1. Ge2SbSe3 (space group P21/m): r2SCAN+rVV10 lattice vibrational free energy at 50 K 22 meV/atom, lattice vibrational free energy at 100 K 16 meV/atom, lattice vibrational free energy at 200 K -10 meV/atom, lattice vibrational free energy at 298 K -48 meV/atom, lattice vibrational free energy at 600 K -208 meV/atom, lattice vibrational free energy at 1000 K -479 meV/atom
2. orthorhombic La3GaOS5 (space group Pnma): DFT (r2SCAN) lattice vibrational free energy at 50 K 37 meV/atom, lattice vibrational free energy at 100 K 33 meV/atom, lattice vibrational free energy at 200 K 17 meV/atom, lattice vibrational free energy at 298 K -10 meV/atom, lattice vibrational free energy at 600 K -135 meV/atom, lattice vibrational free energy at 1000 K -359 meV/atom